Calculated properties

Ga2 Zn7 (P-31m, trigonal); r²SCAN; elastic constant (C11) 86.1 GPa; elastic constant (C12) 68.4 GPa; elastic constant (C13) 81.3 GPa; elastic constant (C33) 105 GPa; elastic constant (C44) 40.5 GPa; elastic constant (C15) -17.6 GPa
BaZnO2 (P3121); r²SCAN; elastic constant (C11) 139 GPa; elastic constant (C12) 74.5 GPa; elastic constant (C13) 69.1 GPa; elastic constant (C33) 134 GPa; elastic constant (C44) 42.2 GPa; elastic constant (C14) -0.7 GPa
Cu1 Ru1 Zn4 (C2/m, monoclinic); r²SCAN; elastic constant (C46) 22.6 GPa
C19H20O4 (P1, triclinic); r²SCAN+rVV10; elastic constant (C11) 18.8 GPa; elastic constant (C12) 7.4 GPa; elastic constant (C13) 7.8 GPa; elastic constant (C22) 27.0 GPa; elastic constant (C23) 13.1 GPa; elastic constant (C33) 25.2 GPa
Sc2Nb3Ge3 (Amm2); r²SCAN; elastic constant (C44) 70.7 GPa; elastic constant (C55) 69.5 GPa; elastic constant (C66) 68.8 GPa
Ca5 P6 Sn2 (Pbam, orthorhombic); r²SCAN; elastic constant (C11) 80.5 GPa; elastic constant (C12) 57.1 GPa; elastic constant (C13) 27.5 GPa; elastic constant (C22) 71.2 GPa; elastic constant (C23) 25.9 GPa; elastic constant (C33) 121 GPa
Ba1 Mg1 N3 Ta1 (Cmcm, orthorhombic); r²SCAN (remark: elastically unstable); elastic constant (C11) 328 GPa; elastic constant (C12) 51.7 GPa; elastic constant (C13) 36.1 GPa; elastic constant (C22) 217 GPa; elastic constant (C23) 64.9 GPa; elastic constant (C33) 370 GPa
Ga1 Rh1 Sc2 (P4/mmm, tetragonal); r²SCAN; elastic constant (C11) 147 GPa; elastic constant (C12) 103 GPa; elastic constant (C13) 89.7 GPa; elastic constant (C33) 137 GPa; elastic constant (C44) 62.6 GPa; elastic constant (C66) 61.1 GPa
Y2CoNi (P21/m); r²SCAN; elastic constant (C46) -1.8 GPa
Nb1 Sc3 (Pmm2, orthorhombic); r²SCAN; elastic constant (C44) 35.8 GPa; elastic constant (C55) 37.4 GPa; elastic constant (C66) 33.6 GPa
Ag3CuIn4Te8 (P-4); r²SCAN+rVV10 and r²SCAN; elastic constant (C11) 58.6 GPa; elastic constant (C12) 40.0 GPa; elastic constant (C13) 40.6 GPa; elastic constant (C33) 59.3 GPa; elastic constant (C44) 20.8 GPa; elastic constant (C66) 21.4 GPa
Cl9 Cs3 V2 (P63/mmc, hexagonal); r²SCAN+U+rVV10; elastic constant (C11) 30.9 GPa; elastic constant (C12) 12.4 GPa; elastic constant (C13) 7.5 GPa; elastic constant (C33) 32.9 GPa; elastic constant (C44) 6.4 GPa
Sr2Al2Ge2P (C2/m); r²SCAN; elastic constant (C11) 65.6 GPa; elastic constant (C12) 42.3 GPa; elastic constant (C13) 36.2 GPa; elastic constant (C22) 129 GPa; elastic constant (C23) 15.9 GPa; elastic constant (C33) 84.0 GPa
Ga1 In8 (I4/mmm, tetragonal); r²SCAN; elastic constant (C11) 52.4 GPa; elastic constant (C12) 34.7 GPa; elastic constant (C13) 46.2 GPa; elastic constant (C33) 36.5 GPa; elastic constant (C44) 5.0 GPa; elastic constant (C66) 2.0 GPa
In1 Mg2 (Pmmn, orthorhombic); r²SCAN; elastic constant (C44) 17.3 GPa; elastic constant (C55) 23.9 GPa; elastic constant (C66) 19.3 GPa
C20H8F12N2O8Ru2 (P-1, triclinic); r²SCAN+rVV10; elastic constant (C45) -0.7 GPa; elastic constant (C46) -0.8 GPa; elastic constant (C56) 1.5 GPa